MgZrIrIn in F-43m by r2SCAN meta-GGA -> energy above hull 28 meV/atom, cohesive energy 4.81 eV/atom, density 9.78 g/cm³, formation energy with spin-orbit coupling -0.575 eV/atom
LaAg8Al4 in I4/mmm by r2SCAN meta-GGA -> density 7.83 g/cm³, energy above competing phases -3 meV/atom, cohesive energy 3.39 eV/atom, states at Fermi level 0.36 per eV per atom
Pb2SSe in I41/amd, (110) surface, 4.2 Å film by r2SCAN meta-GGA -> surface electron affinity 3.02 eV
Cmcm Pd3Te2(010) on P213 RuSi(110) by r2SCAN+rVV10 with HSE06 band edges (remark: this method failed a lab check: a barrier's change between two metals on one substrate) -> electron barrier 0.436 eV, hole barrier 0.260 eV
Ca2LaInSi in I4mm, -1.5% (001) biaxial strain by r2SCAN meta-GGA -> strain normal to the (001) plane 0.826 %
Ag2PbO2 in C2/c by r2SCAN meta-GGA -> electron mass (along b) 0.48 m_e, electron mass (at 20° from the normal to the ab plane) 0.58 m_e, electron mass (at 20° from a) 0.67 m_e
GdLuHg2 in P4/mmm by r2SCAN meta-GGA -> states at the Fermi level per eV per atom of its element (Gd 5d) 1.43, states at the Fermi level per eV per atom of its element (Gd 4f) 0.042, states at the Fermi level per eV per atom of its element (Lu 5d) 0.88, states at the Fermi level per eV per atom of its element (Lu 4f) 0.001, states at the Fermi level per eV per atom of its element (Hg 5d) 0.035
CdZnS2 in P-4m2, antisite S on the Cd sublattice (SCd), under the most favorable growth conditions for the defect by r2SCAN with HSE06 band edges (remark: further charges may be stable) -> formation energy with Fermi level at valence band top (charge +3) 1.50 eV, formation energy with Fermi level at valence band top (charge +2) 1.10 eV, formation energy with Fermi level at valence band top (charge +1) 1.13 eV, formation energy with Fermi level at valence band top (charge 0) 1.80 eV, formation energy with Fermi level at valence band top (charge -1) 3.86 eV, formation energy with Fermi level at valence band top (charge -2) 5.80 eV
La6SiP2Se3 in C2/m by r2SCAN+rVV10 -> bulk modulus 73 GPa
Y7Zn in P4/mmm by r2SCAN meta-GGA -> bulk modulus 43 GPa
InP by BEEF-vdW -> calculated band gap 0.44 eV [measured: band gap = 1.34 eV (zincblende, 300 K, direct)]
HfGeTe in P4/nmm by r2SCAN meta-GGA -> superconducting temperature at other mu star (0.10) 0.00 K, superconducting temperature at other mu star (0.16) 0.00 K
AgFeCr2O8 in P-3m1 by r2SCAN+U -> hole mass (in the ab plane) 13 m_e, hole mass (along c) 12 m_e
Sr2AlS3 in C2/m by r2SCAN meta-GGA -> density 3.05 g/cm³, energy above competing phases 106 meV/atom, cohesive energy 4.60 eV/atom
Zr6PtO in P-1 by r2SCAN meta-GGA -> plasma frequency 2.67 eV, rms Fermi velocity 2.41 ×10⁵ m/s, resistivity times mean free path 18.0 ×10⁻¹⁶ Ω m², lowest plasma frequency 2.18 eV, highest plasma frequency 3.33 eV, resistivity times mean free path along best axis 12.6 ×10⁻¹⁶ Ω m²
Co4Ga2O9 in P-3c1 by r2SCAN meta-GGA -> net magnetic moment 0.00 μB per atom
NaIBr in C2/m by r2SCAN+rVV10 -> mean electron effective mass 0.92 electron masses
YScN2 in I41/amd, (110) surface, 9.9 Å film by DFT (PBEsol) -> calculated band gap 0.66 eV
La4V5Si4O22 in P-1 by r2SCAN+U -> other spins edge below the valence band top 2.31 eV, other spins edge above the conduction band bottom 0.68 eV
K2MoO3(C2O4)·H2O in P21/c by r2SCAN+U+rVV10 -> net magnetic moment 0.00 μB per atom
K2Mg(SeO3)2 in R-3m by r2SCAN meta-GGA -> mean phonon frequency (K) 124 cm-1, mean phonon frequency (Mg) 296 cm-1, mean phonon frequency (Se) 264 cm-1, mean phonon frequency (O) 415 cm-1
MgGaCrO4 in P4122 by HSE06 hybrid DFT -> calculated band gap 4.78 eV
RbLi2Br2Cl in Cmcm by r2SCAN+rVV10 -> electron mass (along a) 0.40 m_e, electron mass (along b) 0.40 m_e, electron mass (along c) 0.41 m_e
Sr3Ir2H12 in P-3m1 by r2SCAN meta-GGA -> bulk modulus 44 GPa